First-principles data

formula & space group & theory & result \\
\hline
Yb4AmO(BO3)3 & Cm & r²SCAN & magnetic polarization J 0.015 T; spin polarization ratio at the Fermi level -45 % \\
Co6Ge2P & P-62m & r²SCAN & magnetic polarization J 0.62 T; spin polarization ratio at the Fermi level -52 % \\
BaLa5Zn6 & Cmmm & r²SCAN & magnetic polarization J 0.009 T; spin polarization ratio at the Fermi level 5 % \\
Cs2NaNpBr6 & Fm-3m & r2SCAN+rVV10 & magnetic polarization J 0.13 T \\
Y3Mg & P4/mmm & r²SCAN & magnetic polarization J 0.066 T; spin polarization ratio at the Fermi level 7 % \\
Ni6Cu2Ga & P42/mnm & r²SCAN & magnetic polarization J 0.26 T; spin polarization ratio at the Fermi level -53 % \\
CdFe2PaO6 & P1 & r2SCAN+U & magnetic polarization J 0.094 T \\
C16H20MnN8O6 & P-1 & r2SCAN+rVV10 & magnetic polarization J 0.13 T \\